DFT results

We ran HSE06 fit to orders, Monte Carlo on CaYFeO4 in No. 129 (remark: classical, and 524 K with the quantum factor) and found that its T_N (HSE06, fit to magnetic configurations) is 375 K. When Ti2RuO6 in No. 14 (transition: Néel) is calculated with HSE06 fit to orders, Monte Carlo, the T_N (HSE06, fit to magnetic configurations) is 158 K.